Calculations on strontium gallium tantalate (Sr₂GaTaO₆) (R-3) with HSE yield a calculated minimum direct band gap of 5.75 eV. Calculations on KHgClF2 (Pm) with HSE yield a calculated minimum direct band gap of 4.22 eV. Calculations on CsBrClF (P4mm) with HSE yield a calculated minimum direct band gap of 3.73 eV. Calculations on K₂PdP₂ (Cmcm) with HSE yield a calculated minimum direct band gap of 1.89 eV.